First-principles data

r2SCAN on a learned potential's paths predicts that Pd migration by the interstitial mechanism in Ti3Pd12Zn (space group P4/mmm) (path: the easiest) has a migration barrier of 0.27 eV.
r2SCAN+rVV10 predicts that monoclinic C19H15ClN4O (space group Cc) has an energy above hull of 242 meV/atom, a cohesive energy of 5.18 eV/atom and a density of 1.45 g/cm³.
rVV10 gives a sheet of Zr3TiS8 (space group R-3m) (2 layers) a surface ionization energy of 6.44 eV.
r2SCAN+rVV10 gives monoclinic tungsten ditelluride (space group C2/m) a sunlight absorbed by an opaque piece of 61 %, a daylight through a 10 nm film of 38 %, a width of hyperbolic range of 0.00 eV and a mean interband ε2 from 800 to 2500 nm of 10.